Computed values

With DFT-LDA, we obtain for tetragonal Ti$_{2}$SiAsTe$_{2}$ (P-4m2, tetragonal) (remark: without LO-TO splitting) a highest phonon wavenumber at q = 0 (without LO–TO splitting) of 355 cm⁻¹.